## ordered Cd0.6Hg0.4Se (R3m, no. 160), (10-10)-plane biaxial strain: -1%
PET-OMat-S (machine-learned potential) results
remark: without LO-TO splitting
top optical phonon: 181 cm-1

## AlW5 (C2/m, no. 12)
DFT-HSE06 results
remark: without LO-TO splitting
top optical phonon: 326 cm-1

## Ba2Cu2STeSe (Cm), +2% biaxial strain in the (001) plane
DFT-PBEsol results
remark: without LO-TO splitting
top optical phonon: 261 cm-1

## Rh3Ru (I4/mmm, no. 139)
PET-MAD-S 1.6 (machine-learned potential) results
remark: without LO-TO splitting
top optical phonon: 208 cm-1

## Sn3Ge5 (P-4m2), -1.5% biaxial strain in the (110) plane
DFT-r2SCAN results
remark: without LO-TO splitting
top optical phonon: 262 cm-1

## HgBiAsSe (R3m)
DFT-PBEsol results
remark: without LO-TO splitting
top optical phonon: 203 cm-1

## Ag2MgSc3 (P4/mmm, no. 123), lattice parameters set to MgSc3Pd2 values
PET-MAD-S 1.6 (machine-learned potential) results
remark: without LO-TO splitting
top optical phonon: 290 cm-1

## AgCuLaY (P4mm, no. 99)
PET-MAD-S 1.6 (machine-learned potential) results
remark: without LO-TO splitting
top optical phonon: 140 cm-1

## Cs2Cu2TiSe4 (P42/mcm)
r2SCAN+rVV10 results
remark: without LO-TO splitting
top optical phonon: 347 cm-1

## BiLiRb2 (Cmcm, no. 63), (001)-plane biaxial strain: +1%
DFT-PBEsol results
remark: without LO-TO splitting
top optical phonon: 403 cm-1

## BaGe4N7Y (P6_3mc, no. 186)
DFT-r2SCAN results
remark: without LO-TO splitting
top optical phonon: 857 cm-1

## PtNi4CuAl4 (Amm2)
DFT-PBEsol results
remark: without LO-TO splitting
top optical phonon: 372 cm-1

## BaSr2Te4Zn (P2/m, no. 10)
DFT-PBEsol results
remark: without LO-TO splitting
top optical phonon: 161 cm-1

## IrNiPtTi (Pmmm, no. 47)
DFT-r2SCAN results
remark: without LO-TO splitting
top optical phonon: 230 cm-1

## Cl6HfHg (R-3, no. 148), +4.5% strain along [0001], no Poisson relaxation
DFT-r2SCAN results
remark: without LO-TO splitting
top optical phonon: 332 cm-1

## Ga2HfMgO6 (R3, no. 146), +2.4% strain along [11-20], no Poisson relaxation
DFT-PBEsol results
remark: without LO-TO splitting
top optical phonon: 652 cm-1

## LaNb3O6 (P6_3/mcm, no. 193)
DFT-HSE06 results
remark: without LO-TO splitting
top optical phonon: 724 cm-1

## KGa(SO4)2 (C2/m)
DFT-r2SCAN results
remark: without LO-TO splitting
top optical phonon: 1294 cm-1

## AuLiTe (F-43m, no. 216)
optB88-vdW results
remark: without LO-TO splitting
top optical phonon: 235 cm-1

## BIT (Cc, no. 9)
DFT-r2SCAN results
remark: without LO-TO splitting
top optical phonon: 860 cm-1

## Ba2O5Sc2 (Ima2, no. 46)
PBE0 results
remark: without LO-TO splitting
top optical phonon: 722 cm-1

## BeMgTe4Zn2 (R3m, no. 160)
DFT-HSE06 results
remark: without LO-TO splitting
top optical phonon: 475 cm-1

## AuInNiSn (P3m1, no. 156)
PET-OMat-S (machine-learned potential) results
remark: without LO-TO splitting
top optical phonon: 215 cm-1

## GeHfS2 (R-3m, no. 166), lattice parameters set to HfSnS2 values
DFT-PBEsol results
remark: without LO-TO splitting
top optical phonon: 330 cm-1

## Rb2TiCl4Br2 (I4/mmm), +2.4% biaxial strain in the (001) plane, other dimensions held
DFT-r2SCAN results
remark: without LO-TO splitting
top optical phonon: 327 cm-1

## lithium nitridoferrate(III) (Ibam, no. 72)
DFT-r2SCAN results
remark: without LO-TO splitting
top optical phonon: 661 cm-1

## Zr15VO32 (P1)
r2SCAN+U results
remark: without LO-TO splitting
top optical phonon: 797 cm-1

## TaNbZnNi (P4mm)
PET-OMat-S (machine-learned potential) results
remark: without LO-TO splitting
top optical phonon: 232 cm-1

## CaGa3LaOS6 (P2_1, no. 4)
DFT-r2SCAN results
remark: without LO-TO splitting
top optical phonon: 637 cm-1

## RbK4AuSb2 (R-3m)
DFT-PBEsol results
remark: without LO-TO splitting
top optical phonon: 171 cm-1

## sigma-Ni2P2O7 (P21/c)
r2SCAN+U results
remark: without LO-TO splitting
top optical phonon: 1218 cm-1

## AuRhSe2 (P6_3/mmc, no. 194)
N12 results
remark: without LO-TO splitting
top optical phonon: 289 cm-1